DFT-r2SCAN predicts that AlFrH2 [Cmcm] has a calculated electronic band gap of 1.06 eV. r2SCAN+SOC predicts that electrons in Y4Te3S4 [C2/m] has a thermoelectric power at 900 K and a carrier density of 1e+18 cm⁻³ of -712 μV K⁻¹, a thermoelectric power at 900 K and a carrier density of 1e+19 cm⁻³ of -513 μV K⁻¹, a thermoelectric power at 900 K and a carrier density of 1e+20 cm⁻³ of -315 μV K⁻¹ and a thermoelectric power at 900 K and a carrier density of 1e+21 cm⁻³ of -112 μV K⁻¹. DFT-r2SCAN predicts that VTaO5 [P4/n] (at 300 kelvin) has a κ_L of 5.7 W m⁻¹ K⁻¹, a monoisotopic lattice thermal conductivity of 5.7 W m⁻¹ K⁻¹, a phonon thermal conductivity κ_ph in grains of size 100 nm of 4.1 W m⁻¹ K⁻¹, a phonon thermal diffusivity of 2.4 mm²/s, a volumetric specific heat at constant volume of 2.34 MJ/(m³ K) and a heat-capacity-weighted anharmonic linewidth-to-frequency ratio in percent of 2.5. DFT-r2SCAN gives Rh5Mg2B2As [P4/mbm] a ρλ product along the least favorable axis of 25.8 ×10⁻¹⁶ Ω m². DFT-r2SCAN predicts that NbScSb [I4/mmm] has a mass per unit volume of 6.77 g/cm^3, an energy relative to the most stable decomposition products of 35 meV atom⁻¹, an energy of cohesion of 5.03 eV atom⁻¹ and a density of states at the Fermi level of 0.60 per eV per atom. DFT-r2SCAN gives the (100) surface of MgMnSi [P4/nmm] (9.5 Å film) (remark: doubtful) a work function Φ of 4.14 eV. DFT-r2SCAN predicts that Ti2AlB2 [Cmmm] has a magnitude of e²qQ/h at the Al site of 2.02 MHz, a frequency of the uppermost Al NQR line of 0.537 MHz, an electric field gradient V_zz at B of 0.44 ×10²¹ V/m², a B quadrupolar asymmetry parameter η_Q of 0.16, a magnitude of e²qQ/h at the B site of 0.433 MHz and a frequency of the uppermost B NQR line of 0.217 MHz. rVV10 predicts that Zr2PtS3Se3 [P3m1] has a single-crystal elastic constant C33 of 40.99 GPa, a single-crystal elastic constant C44 of 12.90 GPa and a Poisson's ratio (Voigt–Reuss–Hill average) of 0.244. DFT-r2SCAN gives GaCr2C [P63/mmc] a formation energy per atom of -0.10 eV atom⁻¹. DFT-PBEsol gives Cu3S2 [R32] (remark: without LO-TO splitting) a top zone-centre optical mode of 312 cm⁻¹. DFT-r2SCAN gives NbAu3 [P4/mmm] a shear modulus of 40.3 GPa, a Young's modulus of elasticity of 112 GPa, a ν of 0.39, a mass per unit volume of 16.2 g/cm^3, a bulk modulus of elasticity of 166 GPa and an elastic anisotropy (universal index) of 0.31. DFT-HSE06 predicts that FeCoScGe2 [I-4m2] (-1.5% (001) biaxial strain) has a lowest ω_opt(Γ) (< 0 if imaginary) of 138.0 cm⁻¹. DFT-r2SCAN gives WAgSr2O6 [C2/m] a bulk modulus B_0 of 112 GPa. r2SCAN+U gives mullite-type Mn2YO5 an electric field gradient V_zz at Y of 5.42 ×10²¹ V/m² and an Y quadrupolar asymmetry parameter η_Q of 0.45. r2SCAN+U predicts that ZnVO3 [Pnma] has a vibrational contribution to the free energy at 50 K of 65 meV atom⁻¹, a vibrational contribution to the free energy at 100 K of 64 meV atom⁻¹, a vibrational contribution to the free energy at 200 K of 55 meV atom⁻¹, a vibrational contribution to the free energy at 298 K of 40 meV atom⁻¹, a vibrational contribution to the free energy at 600 K of -45 meV atom⁻¹ and a vibrational contribution to the free energy at 1000 K of -213 meV atom⁻¹. r2SCAN+rVV10 gives Cd3Cs2I8 [Cm] a mean atomic volume of 45.0 Å3/atom. an optimally tuned hybrid (PBE-based) gives CdGeTe2 [P3m1] a tuned short-range exact-exchange admixture of 23.4 % and a spread of the Wannier function used for tuning of 5.34 Å². OFR2 predicts that a Ge-on-Si substitution in CaSiN2 [I-42d] (substituted fraction x = 1/16) (remark: doubtful: it includes the strain energy of another functional's geometry) has an energy of substitution of 2.35 eV. r2SCAN+rVV10 predicts that C11H20N2O2 [Pc] has a shortest H–N distance of 1.02 angstrom, a shortest C–H distance of 1.09 angstrom, a shortest C–O distance of 1.22 angstrom and a shortest C–N distance of 1.35 angstrom. DFT-r2SCAN gives the (11-1) surface plane of TaGdO4 [P2/c] (O termination above 2 O) a surface energy σ of 0.92 J/m^2. DFT-r2SCAN gives ZnZr4Sb [P4/mcc] a reflectivity at 450 nm of 47 %, a reflectivity at 550 nm of 55 %, a reflectivity at 633 nm of 53 % and a reflectivity at 650 nm of 53 %. HISS predicts that a Sc-on-Ca substitution in a sheet of CaS2O6 (substituted fraction x = 1/4) has an EA of 1.77 eV. DFT-r2SCAN gives Ga8Ni4Sr [I4/mmm] an absorption cross section per unit volume of a small sphere in water from 400 to 700 nm of 13 μm²/μm³ and an absorption cross section per unit volume of a small sphere in water from 700 to 1350 nm of 4.8 μm²/μm³. r2SCAN+rVV10 predicts that a random alloy of CuAlTe0.5Se1.5 [I-42d] has a formation energy per atom of -0.64 eV atom⁻¹.